First-principles data

Compound & Symmetry & Method & Volume of the unit cell [Å³] & Number of atoms in the cell \\
\hline
LiCd4Ge5O14(OH) & P-1 & r2SCAN & 662.0 & 52 \\